Computed values

Formula & Space group & Theory & Result \\
\hline
SrCaNb2B8 & Immm & DFT (LDA) & density of states N(E) averaged over approximately EF ± 0.4 eV 0.281 states/eV per atom \\
cubic perovskite BaMoO3 & Pm-3m & HSE12 & VRH Poisson's ratio 0.277; isotropic aggregate VP 6.980 km/s; speed of sound (shear waves, polycrystal) 3.874 km/s; elastic-constant Debye temperature TD 548.5 K \\
Li2Sm2Ge3 & Cmcm & DFT-r2SCAN & Vzz at the Li nucleus -0.06 ×10²¹ V/m²; Li quadrupolar asymmetry parameter ηQ 0.51; Li NQCC (absolute value) 0.058 MHz; highest Li NQR frequency 0.030 MHz \\
Sc2PtAl & P4/mmm & DFT-r2SCAN & reflectivity at 450 nm 47 %; reflectivity at 550 nm 51 %; reflectivity at 633 nm 55 %; reflectivity at 650 nm 56 % \\